Within r²SCAN, PtCo7 (Fmm2, orthorhombic) is found to have a conventional cell volume (32 atoms) of 363.8 Å³.
Ba2K3P (R-3m, rhombohedral) was studied in r²SCAN, where its unit cell volume (hexagonal axes, Z = 3) equals 1122 Å³ and its volume per atom equals 62.35 Å³.
Within PBEsol, Ge6SSe2Te3 (C2/m, monoclinic) is found to have a volume of the conventional unit cell of 554.7 Å³, a number of atoms in the cell of 24 and a volume per atom of 23.11 Å³.
Within r²SCAN, Al2SiTe (I-42d, tetragonal) is found to have a unit cell volume (16 atoms) of 422.1 Å³ and a volume per atom of 26.38 Å³.
CrMo2VN4 (P-6m2, hexagonal) was studied in MACE-MPA-0 (machine-learned potential), where its unit cell volume equals 74.37 Å³ and its number of formula units Z equals 1.
Al6Ti2Nb (C222, orthorhombic) was studied in SCAN, where its unit cell volume (Z = 2) equals 298.6 Å³ and its volume per atom equals 16.59 Å³.
AuRhFe (P4/nmm, tetragonal) was studied in MACE-MPA-0 (machine-learned potential), where its unit-cell volume equals 89.88 Å³ and its number of formula units Z equals 2.
GaAgMgSe3 (Cm, monoclinic) was studied in r²SCAN, where its cell volume (Z = 2) equals 305.1 Å³ and its volume per atom equals 25.42 Å³.
Within mBEEF, K2N3Br (P4/mbm, tetragonal) is found to have a conventional cell volume of 266.4 Å³, a number of atoms in the cell of 12 and a volume per atom of 22.20 Å³.
GaCu8 (I4/mmm, tetragonal) was studied in optPBE-vdW, where its unit-cell volume (18 atoms) equals 224.7 Å³.
Within HSE06, LaBiO2Br2 (P4mm) is found to have a unit-cell volume of 135.9 Å³ and a number of formula units Z of 1.
Within HSEsol, Rb2LiAs7 (Cm) is found to have a volume of the unit cell (Z = 2) of 573.8 Å³.